formula, space group, theory, result
Li2PbSi, P6_3/mmc, revPBE, unit cell volume (Z = 2) 187.8 Å³
HfSnO4, P2_1/m, PET-OMAD-S+D3(BJ) (machine-learned potential), volume of the unit cell (12 atoms) 135.4 Å³; volume per atom 11.29 Å³
GdCd4O(BO3)3, Cm, vdW-DF-cx, unit cell volume (Z = 2) 430.9 Å³
Zr13Co2, P-1, DFT (r2SCAN), volume of the conventional unit cell 324.9 Å³; number of formula units Z 1; volume per atom 21.66 Å³